Calculated properties

- Gd2VO4(AsO4) (I-4m2): r2SCAN conduction-band effective mass 2.40 m_0
- melt-quenched amorphous (MgO)0.473(Al2O3)0.212(SiO2)0.315: r2SCAN+rVV10 (remark: a learned potential made the glass) ⟨Z*⟩ of Al 2.67 e, ⟨Z*⟩ of Mg 2.03 e, ⟨Z*⟩ of O -1.75 e, ⟨Z*⟩ of Si 3.05 e
- Mg6IrAu5 (Cmmm): r2SCAN mean Mg Bader volume 5.5 Å^3, mean Ir Bader volume 29.6 Å^3, mean Au Bader volume 28.2 Å^3
- monoclinic Ac2NaNbO6 (#14): r2SCAN V_zz(Na) -0.30 ×10²¹ V/m², EFG asymmetry parameter η at the Na site 0.71, magnitude of the Na quadrupole coupling constant 0.753 MHz, position of the highest-frequency peak in the sodium NQR spectrum 0.407 MHz, V_zz(Ac) -24.5 ×10²¹ V/m², EFG asymmetry parameter η at the Ac site 0.14